Hf1 O2 [Pca2<sub>1</sub>], Si-on-Hf substitution paired with a Mg-on-Hf substitution (Si<sub>Hf</sub>–Mg<sub>Hf</sub>)
functional: PBE0
remark: some electrons of Mg_Hf–Si_Hf(-4) may be the host's own; Mg_Hf–Si_Hf(-4) may not be converged
binding energy (positive if they attract) (Mg_Hf(-2) + Si_Hf(-2) → Mg_Hf–Si_Hf(-4)): -0.25 eV

β-Si3N4 [P63/m], Mg on Si's site next to interstitial O
functional: PBE0
remark: Mg_Si–O_i(+1) can rearrange into a lower defect; Mg_Si–O_i can rearrange into a lower defect
binding energy (positive if they attract) (Mg_Si(0) + O_i(+1) → Mg_Si–O_i(+1)): 1.63 eV

Al1 N1, Sc-on-Al substitution paired with a Mg-on-Al substitution (Sc<sub>Al</sub>–Mg<sub>Al</sub>)
functional: HSE06
binding energy (positive if they attract) (Mg_Al(0) + Sc_Al(0) → Mg_Al–Sc_Al(0)): 0.03 eV
binding energy (positive if they attract) (Mg_Al(-1) + Sc_Al(0) → Mg_Al–Sc_Al(-1)): 0.01 eV

diamond cubic Si [Fd-3m], As on Si's site next to C on Si's site
functional: HSE06
binding energy (positive if they attract) (As_Si(+1) + C_Si(0) → As_Si–C_Si(+1)): -0.57 eV
binding energy (positive if they attract) (As_Si(+1) + C_Si(0) + e⁻ → As_Si–C_Si(0)): -0.08 eV
binding energy (positive if they attract) (As_Si(+1) + C_Si(0) + 2 e⁻ → As_Si–C_Si(-1)): 0.15 eV

hafnon (HfSiO<sub>4</sub>), Ti-on-Hf substitution paired with a P-on-Si substitution (Ti<sub>Hf</sub>–P<sub>Si</sub>)
functional: PBE0
remark: P_Si–Ti_Hf(-5) may not be converged; some electrons of P_Si(-3) may be the host's own
binding energy (positive if they attract) (P_Si(-3) + Ti_Hf(-2) → P_Si–Ti_Hf(-5)): -0.78 eV

diamond-cubic Ge [Fd-3m], Bi on Ge's site next to S on Ge's site
functional: HSE06
binding energy (positive if they attract) (Fermi level at the valence band's top): 0.49 eV
binding energy (positive if they attract) (Fermi level at mid-gap): 1.16 eV
binding energy (positive if they attract) (Fermi level at the conduction band's bottom): 1.35 eV

bixbyite In<sub>2</sub>O<sub>3</sub> [Ia-3], Si-on-In substitution paired with a Mg-on-In substitution (Si<sub>In</sub>–Mg<sub>In</sub>)
functional: r2SCAN
binding energy (positive if they attract) (Mg_In(0) + Si_In(+1) → Mg_In–Si_In(+1)): 0.45 eV
binding energy (positive if they attract) (Mg_In(-1) + Si_In(+1) → Mg_In–Si_In(0)): 0.40 eV

MgO [Fm-3m], Al on Mg's site next to B on Mg's site
functional: PBE0
remark: Al_Mg–B_Mg(-1) has rearranged away from the named sites; Al_Mg–B_Mg can rearrange into a lower defect; some electrons of B_Mg(-2) may be the host's own
binding energy (positive if they attract) (Al_Mg(+1) + B_Mg(-2) → Al_Mg–B_Mg(-1)): 1.47 eV

zinc-blende GaAs [F-43m], Be on Ga's site next to Se on As's site
functional: HSE06
binding energy (positive if they attract) (Fermi level at the valence band's top): 0.44 eV
binding energy (positive if they attract) (Fermi level at mid-gap): 0.44 eV
binding energy (positive if they attract) (Fermi level at the conduction band's bottom): 0.44 eV
binding energy (positive if they attract) (between neutral defects): 1.79 eV

β-Ga<sub>2</sub>O<sub>3</sub> [C2/m], S-on-O substitution paired with an Al-on-Ga substitution (S<sub>O</sub>–Al<sub>Ga</sub>)
functional: HSE06
binding energy (positive if they attract) (Fermi level at mid-gap): -0.18 eV
binding energy (positive if they attract) (Fermi level at the conduction band's bottom): -0.18 eV
binding energy (positive if they attract) (between neutral defects): -0.18 eV

low quartz (SiO<sub>2</sub>), Hf-on-Si substitution paired with a C-on-Si substitution (Hf<sub>Si</sub>–C<sub>Si</sub>)
functional: PBE0
remark: C_Si–Hf_Si can rearrange into a lower defect
binding energy (positive if they attract) (C_Si(+1) + Hf_Si(0) → C_Si–Hf_Si(+1)): 0.95 eV
binding energy (positive if they attract) (C_Si(0) + Hf_Si(0) → C_Si–Hf_Si(0)): 0.71 eV

rutile TiO<sub>2</sub> [P4<sub>2</sub>/mnm], Mg-on-Ti substitution paired with a Ga-on-Ti substitution (Mg<sub>Ti</sub>–Ga<sub>Ti</sub>)
functional: HSE06
remark: sensitive to the host's soft mode; the host may rearrange around Ga_Ti–Mg_Ti(+2)
binding energy (positive if they attract) (Fermi level at the host's own trapped hole's level): 0.19 eV

Ga1 P1, Si-on-Ga substitution paired with a N-on-P substitution (Si<sub>Ga</sub>–N<sub>P</sub>)
functional: r2SCAN
binding energy (positive if they attract) (N_P(0) + Si_Ga(+1) → N_P–Si_Ga(+1)): -0.05 eV

monoclinic ZrO2 [P21/c], Mg on Zr's site next to Y on Zr's site
functional: r2SCAN
binding energy (positive if they attract) (Mg_Zr(0) + Y_Zr(-1) → Mg_Zr–Y_Zr(-1)): 0.22 eV
binding energy (positive if they attract) (Mg_Zr(-2) + Y_Zr(-1) → Mg_Zr–Y_Zr(-3)): -0.25 eV

In1 P1, In-site vacancy paired with a Zn-on-In substitution (V<sub>In</sub>–Zn<sub>In</sub>)
functional: HSE06
remark: Zn_In–v_In(0) can rearrange into a lower defect; the host may rearrange around Zn_In–v_In(0); Zn_In–v_In can rearrange into a lower defect; v_In(0) can rearrange into a lower defect; the host may rearrange around v_In(0); v_In can rearrange into a lower defect
binding energy (positive if they attract) (Zn_In(-1) + v_In(0) + h⁺ → Zn_In–v_In(0)): 2.03 eV

alpha-quartz GeO<sub>2</sub> [P3<sub>1</sub>21], Ge-site vacancy paired with a P-on-Ge substitution (V<sub>Ge</sub>–P<sub>Ge</sub>)
functional: r2SCAN
remark: the host may rearrange around P_Ge–v_Ge(0); P_Ge–v_Ge can rearrange into a lower defect; v_Ge can rearrange into a lower defect
binding energy (positive if they attract) (P_Ge(+1) + v_Ge(-1) → P_Ge–v_Ge(0)): 1.96 eV

Ga1 N1, F-on-N substitution paired with a Ca-on-Ga substitution (F<sub>N</sub>–Ca<sub>Ga</sub>)
functional: HSE06
binding energy (positive if they attract) (Fermi level at the valence band's top): 1.40 eV
binding energy (positive if they attract) (Fermi level at mid-gap): 1.91 eV
binding energy (positive if they attract) (Fermi level at the conduction band's bottom): 1.05 eV
binding energy (positive if they attract) (between neutral defects): 3.59 eV

cubic BN, C-on-N substitution paired with a Be-on-B substitution (C<sub>N</sub>–Be<sub>B</sub>)
functional: HSE06
binding energy (positive if they attract) (Be_B(-1) + C_N(+1) → Be_B–C_N(0)): 1.54 eV
binding energy (positive if they attract) (Be_B(-1) + C_N(0) → Be_B–C_N(-1)): 0.41 eV
binding energy (positive if they attract) (Be_B(-1) + C_N(-1) → Be_B–C_N(-2)): -1.86 eV

alpha-Al<sub>2</sub>O<sub>3</sub>, O self-interstitial paired with the O self-interstitial (O<sub>i</sub>–O<sub>i</sub>)
functional: HSE06
remark: O_i–O_i(-4) may not be converged
binding energy (positive if they attract) (Fermi level at the conduction band's bottom): 0.08 eV

Hf1 O4 Zr1 [Pc], W-on-Hf substitution paired with a La-on-Zr substitution (W<sub>Hf</sub>–La<sub>Zr</sub>), an ordered alloy
functional: HSE06
remark: some electrons of La_Zr–W_Hf(-4) may be the host's own; some electrons of W_Hf(-3) may be the host's own
binding energy (positive if they attract) (La_Zr(-1) + W_Hf(-3) → La_Zr–W_Hf(-4)): -0.06 eV

O1 Zn1, H interstitial paired with a Sn-on-Zn substitution (H<sub>i</sub>–Sn<sub>Zn</sub>)
functional: PBE0
remark: Sn_Zn–H_i(+3) is lower with its parts further apart
binding energy (positive if they attract) (Sn_Zn(+2) + H_i(+1) → Sn_Zn–H_i(+3)): -1.01 eV

CuAu-I ordered InGaAs2 [P-4m2], S on As's site next to Te on As's site, an ordered alloy
functional: r2SCAN
binding energy (positive if they attract) (S_As(+1) + Te_As(+1) → S_As–Te_As(+2)): -0.24 eV

4H-SiC, C-on-Si antisite defect paired with an As-on-Si substitution (C<sub>Si</sub>–As<sub>Si</sub>)
functional: r2SCAN
binding energy (positive if they attract) (As_Si(+1) + C_Si(0) → As_Si–C_Si(+1)): 0.12 eV

Al1 As1, H interstitial paired with an Al-site vacancy (H<sub>i</sub>–V<sub>Al</sub>)
functional: r2SCAN
remark: v_Al–H_i can rearrange into a lower defect; v_Al can rearrange into a lower defect
binding energy (positive if they attract) (v_Al(0) + H_i(+1) → v_Al–H_i(+1)): 1.31 eV
binding energy (positive if they attract) (v_Al(-1) + H_i(+1) → v_Al–H_i(0)): 1.93 eV
binding energy (positive if they attract) (v_Al(-2) + H_i(+1) → v_Al–H_i(-1)): 2.27 eV
binding energy (positive if they attract) (v_Al(-1) + H_i(-1) → v_Al–H_i(-2)): 2.17 eV

Ga1 In1 O4 Zn1 [P2/m], O-site vacancy paired with an Al-on-Zn substitution (V<sub>O</sub>–Al<sub>Zn</sub>), an ordered alloy
functional: HSE06
binding energy (positive if they attract) (Fermi level at the valence band's top): -0.85 eV
binding energy (positive if they attract) (Fermi level at mid-gap): -0.85 eV
binding energy (positive if they attract) (Fermi level at the conduction band's bottom): -0.42 eV
binding energy (positive if they attract) (between neutral defects): -0.42 eV

2H-WS<sub>2</sub> [P6<sub>3</sub>/mmc], H interstitial paired with a Cl-on-S substitution (H<sub>i</sub>–Cl<sub>S</sub>)
functional: r2SCAN
binding energy (positive if they attract) (Cl_S(+1) + H_i(+1) → Cl_S–H_i(+2)): -0.35 eV
binding energy (positive if they attract) (Cl_S(0) + H_i(0) → Cl_S–H_i(0)): 0.95 eV
binding energy (positive if they attract) (Cl_S(0) + H_i(-1) → Cl_S–H_i(-1)): 0.82 eV

C [Fd-3m], P at a substitutional site paired with Ge at a substitutional site (P<sub>C</sub>–Ge<sub>C</sub>)
functional: HSE06
binding energy (positive if they attract) (Ge_C(0) + P_C(+1) → Ge_C–P_C(+1)): -1.94 eV
binding energy (positive if they attract) (Ge_C(0) + P_C(0) → Ge_C–P_C(0)): -1.62 eV

zincblende SiGe, germanium divacancy (V<sub>Ge</sub>–V<sub>Ge</sub>), an ordered alloy
functional: HSE06
remark: v_Ge–v_Ge(-1) can rearrange into a lower defect; v_Ge(0) can rearrange into a lower defect; v_Ge(-1) can rearrange into a lower defect
binding energy (positive if they attract) (v_Ge(-1) + v_Ge(0) → v_Ge–v_Ge(-1)): 1.75 eV

cubic Y2O3 [Ia-3], Ca on Y's site next to interstitial H
functional: PBE0
binding energy (positive if they attract) (Ca_Y(0) + H_i(+1) → Ca_Y–H_i(+1)): 0.26 eV
binding energy (positive if they attract) (Ca_Y(-1) + H_i(+1) → Ca_Y–H_i(0)): 0.47 eV
binding energy (positive if they attract) (Ca_Y(-1) + H_i(-1) → Ca_Y–H_i(-2)): -0.29 eV

N2 O1 Si2 [Cmc2<sub>1</sub>], O-site vacancy paired with an Al-on-Si substitution (V<sub>O</sub>–Al<sub>Si</sub>)
functional: HSE06
binding energy (positive if they attract) (Fermi level at the valence band's top): 1.13 eV
binding energy (positive if they attract) (Fermi level at mid-gap): 0.38 eV
binding energy (positive if they attract) (Fermi level at the conduction band's bottom): -0.82 eV
binding energy (positive if they attract) (between neutral defects): 1.68 eV

α-CaF<sub>2</sub>, F self-interstitial paired with a La-on-Ca substitution (F<sub>i</sub>–La<sub>Ca</sub>)
functional: r2SCAN
remark: the host may rearrange around La_Ca–F_i(-1)
binding energy (positive if they attract) (La_Ca(0) + F_i(-1) → La_Ca–F_i(-1)): 0.41 eV

ZrSiO4 [I41/amd], F on O's site next to Y on Zr's site
functional: r2SCAN
binding energy (positive if they attract) (F_O(+1) + Y_Zr(-1) → F_O–Y_Zr(0)): 0.56 eV